When fluorine (P63/m, #176) is calculated with PBEsol+D3(BJ), the volume of the unit cell is 205.4 Å³, the number of atoms in the cell is 12 and the volume per atom is 17.11 Å³.
When CoAgCu2 (Pmm2, #25) is calculated with EAM (force field), the volume of the unit cell is 53.25 Å³ and the number of formula units Z is 1.
We ran PET-OMat-S (machine-learned potential) on Cd3ZnSeTe3 (R3m, #160) and found that its volume of the unit cell (hexagonal axes) is 791.7 Å³, its number of formula units Z is 3 and its volume per atom is 32.99 Å³.
When Zr3WN6 (Ia-3, #206) is calculated with DFT (r2SCAN), the volume of the unit cell is 998.4 Å³ and the number of atoms in the cell is 80.
When Al3P2As (Imm2, #44) is calculated with DFT (r2SCAN), the volume of the unit cell (Z = 2) is 254.9 Å³ and the volume per atom is 21.24 Å³.
When calcium nitride hydride (P-3m1, #164) is calculated with PET-OMat-S+D3(BJ) (machine-learned potential), the volume of the unit cell (Z = 1) is 62.81 Å³.
When In4P3Sb (R3m, #160) is calculated with GFN1-xTB (tight binding), the volume of the unit cell (hexagonal axes, 24 atoms) is 677.7 Å³.
We ran DFT (r2SCAN) on lead fluoroberyllate (I41/a, #88) and found that its volume of the unit cell is 306.7 Å³ and its number of atoms in the cell is 24.
We ran DFT-PBE on RbFeCl3 (Amm2, #38) and found that its volume of the unit cell (Z = 4) is 531.8 Å³.
When CdZn2Ga (P4/mmm, #123) is calculated with WC, the volume of the unit cell is 69.07 Å³, the number of atoms in the cell is 4 and the volume per atom is 17.27 Å³.
When Hf9Pb4C6 (R-3m, #166) is calculated with r2SCAN+rVV10, the volume of the unit cell (hexagonal axes, Z = 3) is 957.0 Å³.
When Hf3Te (P4/nmm, #129) is calculated with r2SCAN+rVV10, the volume of the unit cell is 190.4 Å³ and the number of atoms in the cell is 8.
We ran DFT (r2SCAN) on AgCu3Al2 (P3m1) and found that its volume of the unit cell (6 atoms) is 82.45 Å³ and its volume per atom is 13.74 Å³.
When PmCu3 (P63/mmc, #194) is calculated with DFT (r2SCAN), the volume of the unit cell (8 atoms) is 139.9 Å³.
We ran DFT (r2SCAN) on Rb2Ca2H4ClF (I4/mmm, #139) and found that its volume of the unit cell (20 atoms) is 405.9 Å³ and its volume per atom is 20.29 Å³.
When orthorhombic LaGaO3 (Pnma) is calculated with DFT-PBEsol, the volume of the unit cell (20 atoms) is 234.8 Å³.
We ran r2SCAN+U on NiAl2TiO6 (R3, #146) and found that its volume of the unit cell (hexagonal axes, Z = 3) is 278.4 Å³.
When ReTeS (F-43m, #216) is calculated with r2SCAN+rVV10, the volume of the unit cell is 1025 Å³, the number of atoms in the cell is 48 and the volume per atom is 21.35 Å³.
When LiCuSO4 (I-4) is calculated with B1WC, the volume of the unit cell (Z = 2) is 167.9 Å³.
We ran DFT-PBE on ZrNb2TiSi4 (Pmm2, #25) and found that its volume of the unit cell is 129.7 Å³ and its number of atoms in the cell is 8.
We ran DFT-PBEsol on Cd3Zn2S5 (Imm2, #44) and found that its volume of the unit cell (20 atoms) is 446.8 Å³ and its volume per atom is 22.34 Å³.
When cadmium selenide (P63/mmc, #194) is calculated with DFT (r2SCAN), the volume of the unit cell (Z = 2) is 93.40 Å³.
When Cu2GaAlS4 (I-4, #82) is calculated with MACE-MPA-0+D3(BJ) (machine-learned potential), the volume of the unit cell is 292.5 Å³ and the number of formula units Z is 2.
We ran MS1 on fluorite-type platinum dialuminide (Fm-3m, #225) and found that its volume of the unit cell (12 atoms) is 205.9 Å³.
We ran DFT (r2SCAN) on AlGaSb2 (P4/mmm, #123) and found that its volume of the unit cell is 94.23 Å³ and its number of atoms in the cell is 4.
We ran PET-OMat-S (machine-learned potential) on Co3PdPt3 (R3) and found that its volume of the unit cell (hexagonal axes) is 289.2 Å³ and its number of atoms in the cell is 21.
When MgCdGe2O6 (R3) is calculated with PET-OMAD-S (machine-learned potential), the volume of the unit cell (hexagonal axes) is 316.3 Å³ and the number of formula units Z is 3.
When Cs2PtC18H18Cl6 (P-3m1, #164) is calculated with r2SCAN+rVV10, the volume of the unit cell is 524.2 Å³, the number of formula units Z is 1 and the volume per atom is 11.65 Å³.
When Ta2W3Mn (R-3m) is calculated with r2SCAN+rVV10, the volume of the unit cell (hexagonal axes) is 294.2 Å³ and the number of formula units Z is 3.
We ran DFT-PBEsol on Ba2ScBiO6 (Fm-3m, #225) and found that its volume of the unit cell is 582.7 Å³ and its number of formula units Z is 4.
When BaTaAu4Al4 (P4mm) is calculated with PET-OMat-S (machine-learned potential), the volume of the unit cell (Z = 1) is 202.5 Å³ and the volume per atom is 20.25 Å³.
When LaOs2Al2B (P4/mmm) is calculated with DFT-PBEsol, the volume of the unit cell (6 atoms) is 99.24 Å³ and the volume per atom is 16.54 Å³.